First-principles data

Crystal; Theory; Wulff-averaged surface energy from slabs optimized by a machine learning interatomic potential without DFT relaxation [J/m²]; Area fraction of the dominant facet family in the Wulff shape (MLIP-relaxed slabs, no DFT relaxation) [%]; Flatness of the Wulff polyhedron based on surface slabs relaxed only with a machine-learned force field; Elongation of the Wulff construction from slabs optimized with a machine learning interatomic potential but not with DFT; Wulff shape sphericity (MLIP-relaxed slabs, no DFT relaxation)
alpha-quartz-type beryllium fluoride; a learned potential, on slabs that it relaxed and DFT didn't; 0.87; 25; 1; 1.03; 0.973